Computed values

Be2AsN3 in Cmc2_1 was studied in PET-OMat-S (machine-learned potential), where its volume of the conventional unit cell (Z = 4) equals 211.5 Å³ and its volume per atom equals 8.811 Å³.

Within r²SCAN, intermetallic Pd6AuIn5 in Immm is found to have a volume of the conventional unit cell (Z = 2) of 412.6 Å³ and a volume per atom of 17.19 Å³.

Within GGA-PBEsol, Mg2ZnHgSTe3 in Pmm2 is found to have a volume of the conventional unit cell of 234.4 Å³ and a number of atoms in the cell of 8.

BaMgB12 (barium magnesium boride) in Fm-3m was studied in r²SCAN, where its volume of the conventional unit cell equals 588.0 Å³ and its number of formula units Z equals 4.

HfV2TiSi8 (hafnium vanadium titanium silicide) in Cm was studied in SevenNet-0 (machine-learned potential) (remark: doubtful: it relaxed to a cell whose proportions differ from the given one's by over 8%), where its volume of the conventional unit cell (24 atoms) equals 339.9 Å³.

Ni in Cmcm was studied in EAM (force field), where its volume of the conventional unit cell (4 atoms) equals 45.77 Å³.

Within MACE-MPA-0 (machine-learned potential), V5S4 (vanadium sulfide) in I4/m is found to have a volume of the conventional unit cell (Z = 2) of 253.1 Å³ and a volume per atom of 14.06 Å³.

AuTeI in P2_1/c was studied in vdW-DF-cx, where its volume of the conventional unit cell (12 atoms) equals 379.8 Å³ and its volume per atom equals 31.65 Å³.